First-principles data

* SrAgI6 (space group P-1): DFT (PBEsol) unit-cell volume (Z = 1) 340.6 Å³
* MoReS3Se (space group Pmn21): PBE+D3(BJ) unit-cell volume 211.4 Å³, number of atoms in the cell 12, volume per atom 17.61 Å³
* ZrTi2N2O (space group I4mm): DFT (r2SCAN) unit-cell volume 126.7 Å³, number of formula units Z 2
* LuScBiTe (space group P1): r2SCAN+D3(BJ)-ATM unit-cell volume 325.7 Å³, number of formula units Z 3
* Li2BaLaGe3 (space group Cmcm): DFT (PBE) unit-cell volume (Z = 4) 669.5 Å³
* SrFeTeO6 (space group C2): DFT (r2SCAN) unit-cell volume (18 atoms) 246.1 Å³
* CaZnSbF (space group P4/nmm): DFT (PBE) unit-cell volume (8 atoms) 163.9 Å³, volume per atom 20.49 Å³
* rock-salt InN (space group Fm-3m): DFT (PBEsol) unit-cell volume 99.93 Å³, number of formula units Z 4, volume per atom 12.49 Å³